HSE gives CaSc2Ir3 in P4/mmm a volume of the conventional unit cell (Z = 1) of 104.7 Å³. GGA-PBEsol gives KHSe in R3m a volume of the conventional unit cell (hexagonal axes) of 221.3 Å³ and a number of formula units Z of 3. GGA-PBEsol gives YPd3N2I2 in Cc a volume of the conventional unit cell of 696.5 Å³ and a number of formula units Z of 4. PBE+D3(BJ) predicts that In3B5N8 in P3m1 has a volume of the conventional unit cell (Z = 1) of 183.2 Å³. r²SCAN gives TiPt4Zn2Ga in P4/mmm a volume of the conventional unit cell (Z = 1) of 117.5 Å³. r2SCAN+U gives LaNi2NO5 in P-1 a volume of the conventional unit cell of 882.7 Å³ and a number of atoms in the cell of 72. MACE-MPA-0 (machine-learned potential) gives CoNiSi4 in R-3m a volume of the conventional unit cell (hexagonal axes, Z = 3) of 236.5 Å³. r²SCAN predicts that CsCuTe2 in Pmmm has a volume of the conventional unit cell (4 atoms) of 157.5 Å³ and a volume per atom of 39.37 Å³. GGA-PBEsol gives Sc7Pd39BeSn8Si in Imm2 a volume of the conventional unit cell (Z = 2) of 1857 Å³. AM05 predicts that Hf2Nb2N3 in Imm2 has a volume of the conventional unit cell of 173.0 Å³ and a number of formula units Z of 2. r²SCAN gives orthorhombic BeSiN2 a volume of the conventional unit cell of 133.4 Å³ and a number of atoms in the cell of 16. rigid-ion Morse (force field) gives Ba2MgO3 in C2/c a volume of the conventional unit cell of 846.2 Å³ and a number of formula units Z of 8. r²SCAN gives PdAuCu in I4mm a volume of the conventional unit cell (Z = 2) of 87.66 Å³ and a volume per atom of 14.61 Å³. r²SCAN predicts that BaSrPd2Zn2 in P-3m1 has a volume of the conventional unit cell of 151.1 Å³ and a number of formula units Z of 1. PET-OMATPES (a learned potential that was trained on r2SCAN), at its own relaxed structure and not DFT's gives beta-K2CrO4 a volume of the conventional unit cell (28 atoms) of 462.6 Å³. GGA-PBE predicts that La2HfO4Te in P4/mmm has a volume of the conventional unit cell (8 atoms) of 141.3 Å³. GGA-PBEsol predicts that CuSn2 in I4/mmm has a volume of the conventional unit cell (Z = 2) of 125.3 Å³ and a volume per atom of 20.88 Å³. SevenNet-l3i5 (machine-learned potential) predicts that HfSi3O8 in C2/m has a volume of the conventional unit cell of 217.8 Å³ and a number of atoms in the cell of 24. HSE gives BaSn(BO3)2 in R-3 a volume of the conventional unit cell (hexagonal axes, 30 atoms) of 387.3 Å³. BEEF-vdW predicts that Mg2Ga2PN in Imma has a volume of the conventional unit cell of 411.0 Å³ and a number of formula units Z of 4. PET-OMat-S (machine-learned potential) predicts that PbZnSeTe in Fmmm has a volume of the conventional unit cell of 952.2 Å³ and a number of formula units Z of 8. GGA-PBEsol gives Pd8SeS in P-4 a volume of the conventional unit cell of 148.9 Å³, a number of formula units Z of 1 and a volume per atom of 14.89 Å³. SCAN predicts that MgRuCuSi in F-43m has a volume of the conventional unit cell of 205.1 Å³ and a number of atoms in the cell of 16. CHGNet 0.3.0 (machine-learned potential) predicts that LaLuAl2O6 in I-42m has a volume of the conventional unit cell (Z = 2) of 211.6 Å³.